First-principles data

Q: What does r²SCAN give for Pb3RuO7 in Cmmm?
A: The plasma frequency is 1.35 eV, the square root of the mean-square Fermi velocity is 2.34 ×10⁵ m/s, the electrical resistivity times electron MFP is 67.6 ×10⁻¹⁶ Ω m², the lowest Drude plasma frequency is 0.81 eV, the ωp,max is 1.78 eV and the product of bulk resistivity and mean free path (ρ0λ) along the optimal axis is 39.7 ×10⁻¹⁶ Ω m².

Task: estimate the r²SCAN result for La6CoIrSn2 in C2/m.
Answer: small-sphere absorption in water over the 400–700 nm range 14 μm²/μm³ and small-sphere absorption in water over the 700–1350 nm range 5.4 μm²/μm³

Task: estimate the r²SCAN result for Ca2NiCu3Sn4 in P-4m2.
Answer: electronic density of states at the Fermi level N(EF) 0.44 per eV per atom

Task: estimate the GGA-PBEsol result for Y2BiO2 in I4/mmm (-2.4% biaxial strain in the (100) plane).
Answer: lowest zone-center optical phonon frequency (negative if imaginary) 68.88 1/cm

Task: estimate the GGA-PBEsol result for Mo2C in I4/mcm.
Answer: formation energy from the elements 0.13 eV atom⁻¹
In the lab, Mo2C (phase not stated) shows a formation enthalpy of -45.56 kJ/mol (298 K).

Task: estimate the HSE result for RhSbBr6 in C2.
Answer: theoretical smallest valence-to-conduction band separation at the same k-point 2.07 eV, theoretical band gap with SOC 1.81 eV and theoretical smallest same-k valence-to-conduction gap with SOC 2.04 eV

Task: estimate the r²SCAN result for CsBC2O6 in I-42d.
Answer: formation energy from the elements -1.85 eV atom⁻¹

Q: What does GGA-PBEsol give for Fr3KBr4 in Cmmm (+3% strain along the [010] axis, no transverse cell relaxation) (remark: doubtful)?
A: The directionally averaged hole effective mass (harmonic mean) is 1.222 m_0.

Q: What does r²SCAN give for Ta2Ru3Si2 in R3m?
A: The mn* parallel to the (001) plane is 0.34 m_0 and the electron effective mass along [001] is 0.27 m_0.

Task: estimate the r2SCAN with HSE06 band edges result for Mn_Te in TeO2 in Fdd2.
Answer: number of unpaired electrons in the -3 charge state 4

Q: What does r2SCAN+DMFT at 600 K with a fixed double counting give for low-temperature Co3Sn2?
A: The smaller of the magnetic-ion shares of the valence and conduction band edge states in DMFT, taken as 0 when no gap exists or a wide band sets it is 0.00 %.

Task: estimate the r2SCAN+rVV10 result for CsRbSe3 in Cmc2_1.
Answer: electron m* (∥ a) 0.30 m_0, electron effective mass along [001] 0.54 m_0 and electron effective mass along b 3.7 m_0